crystal  space group  system  functional  result
CsLa2CuSe4(130) surface  Cmcm  terminated by half a layer of Cu over Cs, from the bulk band edges  HSE  surface IP 4.68 eV
orthorhombic yttrium nickelate(11-2) surface  -  -  r²SCAN  surface IP 5.98 eV
PbAt2  -  sheet, two layers, turned 180°, At over At  rev-vdW-DF2  IP 5.97 eV
Sr2Mg(BO3)2(20-1) surface  C2/m  terminated by O (out of BO) over B (out of BO) and Sr, from the bulk band edges  HSE  surface IP 7.84 eV